Calculations on monoclinic Sc3CoSi3 (scandium cobalt silicide) (space group C2/m, #12) with DFT (r2SCAN) yield a bulk modulus B0 of 117 GPa.
With DFT (r2SCAN), we obtain for NaBa3PdO6 (space group R-3c) a bulk modulus B0 of 91 GPa.
With DFT (r2SCAN), we obtain for monoclinic Fe2Se3 (iron selenide) (space group C2/c, #15) a bulk modulus B0 of 20 GPa.
With r2SCAN+rVV10, we obtain for orthorhombic Ba3SnO (barium tin oxide) (space group Imma, #74) a bulk modulus B0 of 42 GPa.